First-principles data

Compound; Functional; Imaginary part of the film's refractive index at 365 nm; Film n at 365 nm
α′-CoFe; r²SCAN, with independent particles; 3.59; 3.10